Computed values

Within r2SCAN, purple plague (AuAl2) [Fm-3m] is found to have a density of states at the Fermi energy including spin-orbit interaction of 0.28 per eV per atom.

Within r2SCAN, Zr3Ir2 [P-3m1] is found to have a density of states at the Fermi energy including spin-orbit interaction of 0.57 per eV per atom and a SOC-corrected cohesive energy of 6.71 eV per atom.

Hf2SnC [R3m] was studied in r2SCAN, where its density of states at the Fermi energy including spin-orbit interaction equals 0.33 per eV per atom.

Within r2SCAN, MnNiSb2 [P-3m1] is found to have a density of states at the Fermi energy including spin-orbit interaction of 0.57 per eV per atom.

Within r2SCAN, Sc2Sn3 [Fdd2] is found to have a density of states at the Fermi energy including spin-orbit interaction of 0.51 per eV per atom.

CaPtIn3 [I4mm] was studied in r2SCAN, where its density of states at the Fermi energy including spin-orbit interaction equals 0.48 per eV per atom.

Within r2SCAN, MgRhAuIn [P4mm] is found to have a density of states at the Fermi energy including spin-orbit interaction of 0.34 per eV per atom.

BiSb9 [Cm] was studied in r²SCAN+rVV10, where its density of states at the Fermi energy including spin-orbit interaction equals 0.03 per eV per atom.

Hf2ZrCo2Si3 [Cmcm] was studied in r2SCAN, where its density of states at the Fermi energy including spin-orbit interaction equals 0.53 per eV per atom and its SOC-corrected cohesive energy equals 5.93 eV per atom.

AgMnTe2 [Ibam] was studied in r²SCAN+rVV10, where its density of states at the Fermi energy including spin-orbit interaction equals 0.30 per eV per atom.

Mg5Rh4Pt [P4/mmm] was studied in r2SCAN, where its density of states at the Fermi energy including spin-orbit interaction equals 0.39 per eV per atom and its SOC-corrected cohesive energy equals 4.03 eV per atom.

Within r2SCAN, ScHf3Zn4 [Pmmm] is found to have a density of states at the Fermi energy including spin-orbit interaction of 0.60 per eV per atom and a SOC-corrected cohesive energy of 3.76 eV per atom.

Within r2SCAN, V2Pd3Pt [Pmm2] is found to have a density of states at the Fermi energy including spin-orbit interaction of 0.59 per eV per atom.

Within r2SCAN, ZrTaMoIr [F-43m] is found to have a density of states at the Fermi energy including spin-orbit interaction of 0.22 per eV per atom.

MnPt5Au2 [I4/mmm] was studied in r2SCAN, where its density of states at the Fermi energy including spin-orbit interaction equals 0.69 per eV per atom.

Nb3RhIr2 [P4/mmm] was studied in r2SCAN, where its density of states at the Fermi energy including spin-orbit interaction equals 0.79 per eV per atom and its SOC-corrected cohesive energy equals 6.72 eV per atom.

Within r2SCAN, FePd6Sb [P4/mmm] is found to have a density of states at the Fermi energy including spin-orbit interaction of 0.38 per eV per atom.

Sc4PdAu3 [Pmmm] was studied in r2SCAN, where its density of states at the Fermi energy including spin-orbit interaction equals 0.62 per eV per atom.

Au8Ga2Si [C2/m] was studied in r2SCAN, where its density of states at the Fermi energy including spin-orbit interaction equals 0.28 per eV per atom.

ZrPdAuIn [F-43m] was studied in r2SCAN, where its density of states at the Fermi energy including spin-orbit interaction equals 0.41 per eV per atom.

Within r2SCAN, ZrIrGe [Pnma] is found to have a density of states at the Fermi energy including spin-orbit interaction of 0.58 per eV per atom.

YPdAu [I4mm] was studied in r2SCAN, where its density of states at the Fermi energy including spin-orbit interaction equals 0.45 per eV per atom.

Within r2SCAN, Sc3AuN [C2/c] is found to have a density of states at the Fermi energy including spin-orbit interaction of 0.73 per eV per atom.

Ag2Au7 [P-31m] was studied in r2SCAN, where its density of states at the Fermi energy including spin-orbit interaction equals 0.27 per eV per atom.

HfTi5Sn3 [P6_3/mcm] was studied in r2SCAN, where its density of states at the Fermi energy including spin-orbit interaction equals 0.10 per eV per atom.

Within r2SCAN, Ta2RuPd6 [C2/m] is found to have a density of states at the Fermi energy including spin-orbit interaction of 0.71 per eV per atom.

Within r²SCAN+rVV10, KPdPu2Se4 [Cmcm] is found to have a density of states at the Fermi energy including spin-orbit interaction of 0.89 per eV per atom.

Within r2SCAN, La2Ni3AuSi4 [P-4m2] is found to have a density of states at the Fermi energy including spin-orbit interaction of 0.46 per eV per atom.

Sr2PtGa7 [P-4m2] was studied in r2SCAN, where its density of states at the Fermi energy including spin-orbit interaction equals 0.34 per eV per atom.

HfFe2P2 [P-3m1] was studied in r2SCAN, where its density of states at the Fermi energy including spin-orbit interaction equals 0.57 per eV per atom and its SOC-corrected cohesive energy equals 5.13 eV per atom.

Y3CoSn2 [Pnma] was studied in r2SCAN, where its density of states at the Fermi energy including spin-orbit interaction equals 0.52 per eV per atom.

BaSrAuGe2Si [Fmmm] was studied in r2SCAN, where its density of states at the Fermi energy including spin-orbit interaction equals 0.15 per eV per atom.